{"compound": "bismuthinite (Bi2S3)", "space_group": "Pnma", "system": "biaxially strained by +1.5% in the (100) plane, cell otherwise fixed", "method": "r2SCAN+D3(BJ)", "remark": "without LO-TO splitting", "highest optical phonon frequency at Γ [cm-1]": 305}